Simulation summary

HSEsol gives SnInTa4C2 (P-6m2) a conventional cell volume (8 atoms) of 121.6 Å³ and a volume per atom of 15.21 Å³.